Computed values

Al₄Pt₄Sr₃ in I4̄3m
functional: r²SCAN
plasma frequency: 2.98 eV
rms Fermi velocity: 3.88 ×10⁵ m/s
resistivity times mean free path: 24.3 ×10⁻¹⁶ Ω m²

Co₃Ti in R3̄m
functional: r²SCAN
plasma frequency: 3.08 eV
rms Fermi velocity: 2.29 ×10⁵ m/s
resistivity times mean free path: 16.1 ×10⁻¹⁶ Ω m²
lowest plasma frequency: 3.06 eV
highest plasma frequency: 3.11 eV
resistivity times mean free path along best axis: 16.1 ×10⁻¹⁶ Ω m²

Ca₄Cu₅P₆ in Cmcm
functional: r²SCAN
plasma frequency: 2.47 eV
rms Fermi velocity: 3.18 ×10⁵ m/s
resistivity times mean free path: 28.1 ×10⁻¹⁶ Ω m²
lowest plasma frequency: 1.34 eV
highest plasma frequency: 3.78 eV
resistivity times mean free path along best axis: 12.7 ×10⁻¹⁶ Ω m²

CuRh₂Y₃ in P4/mmm
functional: r²SCAN
plasma frequency: 4.71 eV
rms Fermi velocity: 5.23 ×10⁵ m/s
resistivity times mean free path: 12.6 ×10⁻¹⁶ Ω m²
lowest plasma frequency: 4.64 eV
highest plasma frequency: 4.75 eV
resistivity times mean free path along best axis: 11.6 ×10⁻¹⁶ Ω m²

Ho₃Ni₆Si₂ in Im3̄m
functional: r²SCAN
plasma frequency: 1.36 eV
rms Fermi velocity: 2.20 ×10⁵ m/s
resistivity times mean free path: 63.9 ×10⁻¹⁶ Ω m²

HfIr₄Sc₃ in I4/mmm
functional: r²SCAN
plasma frequency: 5.53 eV
rms Fermi velocity: 6.26 ×10⁵ m/s
resistivity times mean free path: 10.9 ×10⁻¹⁶ Ω m²
lowest plasma frequency: 2.50 eV
highest plasma frequency: 6.54 eV
resistivity times mean free path along best axis: 7.88 ×10⁻¹⁶ Ω m²

Al₂CoCuPt₂Ti₂ in P4̄m2
functional: r²SCAN
plasma frequency: 1.63 eV
rms Fermi velocity: 2.49 ×10⁵ m/s
resistivity times mean free path: 48.9 ×10⁻¹⁶ Ω m²
lowest plasma frequency: 1.60 eV
highest plasma frequency: 1.64 eV
resistivity times mean free path along best axis: 48.6 ×10⁻¹⁶ Ω m²

ScRh6Ir in P4/mmm
functional: r²SCAN
plasma frequency: 5.33 eV
rms Fermi velocity: 4.01 ×10⁵ m/s
resistivity times mean free path: 7.70 ×10⁻¹⁶ Ω m²
lowest plasma frequency: 5.24 eV
highest plasma frequency: 5.37 eV
resistivity times mean free path along best axis: 7.17 ×10⁻¹⁶ Ω m²

LaAl2 in P6/mmm
functional: r²SCAN
plasma frequency: 3.76 eV
rms Fermi velocity: 5.15 ×10⁵ m/s
resistivity times mean free path: 18.6 ×10⁻¹⁶ Ω m²
lowest plasma frequency: 2.98 eV
highest plasma frequency: 4.10 eV
resistivity times mean free path along best axis: 16.2 ×10⁻¹⁶ Ω m²

AlRhZnZr in F4̄3m
functional: r²SCAN
plasma frequency: 1.37 eV
rms Fermi velocity: 1.98 ×10⁵ m/s
resistivity times mean free path: 58.0 ×10⁻¹⁶ Ω m²

In₅Zn₂Zr₄ in P2/m
functional: r²SCAN
plasma frequency: 2.14 eV
rms Fermi velocity: 3.59 ×10⁵ m/s
resistivity times mean free path: 42.3 ×10⁻¹⁶ Ω m²
lowest plasma frequency: 1.57 eV
highest plasma frequency: 2.65 eV
resistivity times mean free path along best axis: 28.4 ×10⁻¹⁶ Ω m²

Co₂CrRh₉ in P4/mmm
functional: r²SCAN
plasma frequency: 5.99 eV
rms Fermi velocity: 4.58 ×10⁵ m/s
resistivity times mean free path: 6.86 ×10⁻¹⁶ Ω m²
lowest plasma frequency: 5.90 eV
highest plasma frequency: 6.16 eV
resistivity times mean free path along best axis: 6.46 ×10⁻¹⁶ Ω m²

Ag₂La₂Y in P4/mbm
functional: r²SCAN
plasma frequency: 2.47 eV
rms Fermi velocity: 2.41 ×10⁵ m/s
resistivity times mean free path: 21.1 ×10⁻¹⁶ Ω m²
lowest plasma frequency: 2.45 eV
highest plasma frequency: 2.52 eV
resistivity times mean free path along best axis: 19.4 ×10⁻¹⁶ Ω m²

AgBa₂Ga₃Ge₄ in P4̄m2
functional: r²SCAN
plasma frequency: 4.42 eV
rms Fermi velocity: 7.01 ×10⁵ m/s
resistivity times mean free path: 21.4 ×10⁻¹⁶ Ω m²
lowest plasma frequency: 1.42 eV
highest plasma frequency: 5.32 eV
resistivity times mean free path along best axis: 15.2 ×10⁻¹⁶ Ω m²

Bi₂RhSr in P4/nmm
functional: r2SCAN+rVV10
plasma frequency: 5.48 eV
rms Fermi velocity: 8.18 ×10⁵ m/s
resistivity times mean free path: 16.1 ×10⁻¹⁶ Ω m²
lowest plasma frequency: 1.17 eV
highest plasma frequency: 6.66 eV
resistivity times mean free path along best axis: 11.1 ×10⁻¹⁶ Ω m²

CuGaNb in Amm2
functional: r²SCAN
plasma frequency: 2.73 eV
rms Fermi velocity: 3.42 ×10⁵ m/s
resistivity times mean free path: 24.1 ×10⁻¹⁶ Ω m²
lowest plasma frequency: 2.71 eV
highest plasma frequency: 2.74 eV
resistivity times mean free path along best axis: 23.4 ×10⁻¹⁶ Ω m²